First-principles data

Compound; Space group; Method; Energy above hull [meV/atom]; Cohesive energy [eV/atom]; Density [g/cm³]; Formation energy with spin-orbit coupling [eV/atom]
CH3NH3SnBr3; Pm, monoclinic; r2SCAN+rVV10; 41; 3.39; 3.25; -0.518